Simulation summary

PET-MAD-S 1.6 (machine-learned potential) predicts that ordered YTe0.5S0.5 (R3m) has a ΘD (elastic) of 318.4 K.